Computed values

formula & space group & system & method & remark & result \\
\hline
Zr2AlN & R-3m & neutral missing Zr atom (VZr), 52-atom host supercell & HISS & - & density of states within about 0.4 eV of the Fermi energy 0.291 states/eV per atom \\
MoAl4 & Cm & Bi substituting for Mo (11-fold site), 1 in 6 & r2SCAN+SOC & - & density of states within about 0.4 eV of the Fermi energy 0.296 states/eV per atom \\
Cu5Sn & P2/m & - & LDA & - & density of states within about 0.4 eV of the Fermi energy 0.278 states/eV per atom \\
MnFeCo4Ga2 & R3m & ordering with R3m symmetry, 75% of pairs unlike & r2SCAN+rVV10 & - & density of states within about 0.4 eV of the Fermi energy 0.629 states/eV per atom; spin polarization around the Fermi energy -18.81 %; largest local magnetic moment (spin contribution) 3.218 Bohr magnetons \\
Ca2Pd6Ge3 & P31m & neutral missing Pd atom (VPd) (10-fold site), 33-atom host supercell & HSE03 & - & density of states within about 0.4 eV of the Fermi energy 0.403 states/eV per atom \\
MgHf2 & R-3m & - & LAK & - & density of states within about 0.4 eV of the Fermi energy 0.523 states/eV per atom \\
Ru6Zn5Sn & Cmmm & - & r2SCAN & - & density of states within about 0.4 eV of the Fermi energy 0.838 states/eV per atom; spin polarization around the Fermi energy -42.85 %; largest local magnetic moment (spin contribution) 1.015 Bohr magnetons \\
BaLa3Ag4 & P4/mmm & neutral La-on-Ba antisite, 32-atom cell & HSE06 & - & density of states within about 0.4 eV of the Fermi energy 0.746 states/eV per atom \\
Y2Ir3Ga & R-3m & Ge substituting for Ga, 1 in 4 & HSE12s+SOC & - & density of states within about 0.4 eV of the Fermi energy 0.492 states/eV per atom \\
Ti4CoCuAl4 & Amm2 & - & r2SCAN & - & density of states within about 0.4 eV of the Fermi energy 0.731 states/eV per atom; maximum phonon frequency at Γ (simulation cell) 345.9 cm⁻¹; mixing energy relative to Ti2CoAl2 and Ti2CuAl2 in the I4mm structure 15.30 meV/atom \\
TaNb2MoGe8 & Pm & neutral missing Ge atom (VGe) (site 6 of 8), 24-atom host supercell & HSE06 & - & density of states within about 0.4 eV of the Fermi energy 0.399 states/eV per atom \\
rock-salt TiC & Fm-3m & Ge substituting for Ti, 1 in 16 & r2SCAN+SOC & - & density of states within about 0.4 eV of the Fermi energy 0.149 states/eV per atom \\
Ta5MoN6 & P-6 & - & optB88-vdW & - & density of states within about 0.4 eV of the Fermi energy 0.312 states/eV per atom \\
Mn2FePtNi8 & Cm & +0.8% biaxial strain in the (100) plane & r2SCAN & - & density of states within about 0.4 eV of the Fermi energy 0.519 states/eV per atom; spin polarization around the Fermi energy -36.41 %; largest local magnetic moment (spin contribution) 3.713 Bohr magnetons; energy difference ΔE with respect to the unstrained lattice 1.651 meV/atom; average in-plane stress (σ_xx + σ_yy)/2 (tensile > 0) 2.893 GPa \\
Ba2CoNi3P8 & P-4m2 & - & LDA & - & density of states within about 0.4 eV of the Fermi energy 0.454 states/eV per atom \\
SnPbGe3Si & Cm & Cm order with 71% unlike pairs & PBEsol & doubtful: it relaxed to a cell whose proportions differ from the given one's by over 8% & density of states within about 0.4 eV of the Fermi energy 0.099 states/eV per atom \\